Simulation summary

Formula  Theory  Shortest distance across [Å]  Interface dipole [eV]
NdZn(100) (Pm-3m) on HZO(001) (P2<sub>1</sub>) [ferroelectric hafnia (100)]  r2SCAN+rVV10  2.36  -0.97
titanium(0001) (P6<sub>3</sub>/mmc) on lead metaantimonate (10-11) (P-31m)  r2SCAN+rVV10  1.92  0.0244